Simulation summary

| compound | symmetry | functional | energy of formation [eV/atom] |
|---|---|---|---|
| CsLaMnTe₃ | Cmcm | r2SCAN+rVV10 | -1.38 |
| CuAgPtNiAl₄ | Pmmm | PET-OMat-S (machine-learned potential) | -0.45 |
| SrMgAgGa₂ | Imm2 | r²SCAN | -0.38 |
| Lu-123 (Ba₂LuCu₃O₇) | - | r²SCAN | -2.04 |
| HfCu₂P₂ | P3̄m1 | r²SCAN | -0.71 |
| Ru₃₄AlO₂ | P3m1 | r²SCAN | -0.15 |
| Nb₂S₂IBr | Imm2 | r2SCAN+rVV10 | -1.15 |
| Sc₂Te₂S | C2/c | PET-OMAD-S (machine-learned potential) | -1.41 |